Calculated properties

* cubic InAs(110)/hexagonal Ba₄Ta₂O₉(0001), coincidence cell 2: r2SCAN+rVV10 W_sep 0.591 J/m^2, shortest interatomic distance across the interface 2.13 Å, interfacial dipole energy 2.65 eV
* hexagonal ZnHf₂N [#194], P = 3 GPa: PET-OMat-S (machine-learned potential) volume per atom 15.4 Å3/atom
* Ba2CuF6 [C2/m]: r2SCAN+U average Bader volume of Ba 22.1 Å³, average Bader volume of Cu 8.9 Å³, average Bader volume of F 13.0 Å³
* trigonal ordered Sn₂CdS₀.₅Te₂.₅ [#156]: MACE-MPA-0 (machine-learned potential) (remark: without LO-TO splitting) highest-frequency Γ mode without LO–TO splitting 164 cm-1
* kingstonite (Rh₃S₄): r²SCAN bulk elastic modulus 159 GPa
* rhombohedral NbHTe₂ [#160]: r2SCAN+rVV10 volume per atom 20.6 Å3/atom
* orthorhombic GaRuMg (100) surface [#38], 10.5-Å-thick slab: HSE06 (remark: doubtful: it includes the strain energy of another functional's geometry) surface energy γ 1.39 J/m^2
* L21 InAu₂Tb: r²SCAN electron occupation of the 5d subshell per terbium atom 2.3, mean energy of the filled terbium 5d states measured from the Fermi level -2.99 eV, electron occupation of the 5d subshell per gold atom 9.6, mean energy of the filled gold 5d states measured from the Fermi level -4.83 eV, electron occupation of the 5s subshell per indium atom 1.3, mean energy of the filled indium 5s states measured from the Fermi level -5.90 eV
* orthorhombic SnNiMg₁₄ [#38]: r²SCAN orbital-resolved DOS at EF for Ni 3d (eV⁻¹ per Ni atom) 0.48, orbital-resolved DOS at EF for Sn 5s (eV⁻¹ per Sn atom) 0.069, orbital-resolved DOS at EF for Sn 5p (eV⁻¹ per Sn atom) 0.37
* tetragonal BaTe₂ [#140], oxygen replacing tellurium: r2SCAN+rVV10 with HSE06 band edges transition level (0/2−) above Ev 0.81 eV, transition level (0/2−) below Ec 0.31 eV
* orthorhombic ordered In₀.₇₅Ga₀.₂₅ [#63]: r²SCAN In–Ga nearest-neighbor distance 2.97 Å
* monoclinic SnPt₂S₆ [#12], temperature: 600 K: r2SCAN+rVV10 lattice thermal conductivity κL in the a direction 1.6 W/mK, lattice contribution to the b-axis thermal conductivity 26 W/mK, lattice thermal conductivity κl in the c direction 13 W/mK
* monoclinic Sc₂GeTe₄ [#12]: r²SCAN net spin moment 0.00 μ_B/atom
* HoCo2In [Pmma], (001) surface, ending in In over Ho: r²SCAN outward relaxation of surface In atoms relative to the slab center -0.05 Å
* triclinic VO₂ [#2]: r2SCAN+U ratio of bulk modulus to shear modulus 1.83, longitudinal speed of sound 6.49 km s⁻¹, shear wave velocity 3.65 km s⁻¹, vm 4.06 km s⁻¹, Debye temperature 531 K, minimum lattice contribution to the thermal conductivity 1.5 W/mK [experimental value: VO2 (phase not stated): Debye temperature = 750 K (150 to 300 K, calorimetric, heat capacity)]
* tetragonal BiAu₂Er₅ [#140]: r2SCAN+rVV10 contribution of {001} to the surface area of the equilibrium crystal shape (ECS) 15.8 %